Computed values

crystal, space group, theory, occupation n_4d per Zr atom, band center ε_4d − E_F of occupied Zr states [eV], occupation n_4d per Ag atom, band center ε_4d − E_F of occupied Ag states [eV]
Zr3Ag, Pm-3n, DFT-r2SCAN, 3.1, -1.16, 9.6, -5.12